First-principles data

SrNi<sub>2</sub>Sb<sub>2</sub> (space group I4/mmm, tetragonal) by r2SCAN, with a core hole → mean Ni 2p3/2 BE (with core hole) 852.21 eV, maximum Ni 2p3/2 BE difference between sites 0.00 eV